First-principles data

non-SCC DFTB (tight binding) run on rock-salt SiC finished: conventional cell volume (Z = 4) = 91.06 Å³
HSE06 run on BeZn3O4 (space group No. 121) finished: conventional cell volume (16 atoms) = 166.1 Å³, volume per atom = 10.38 Å³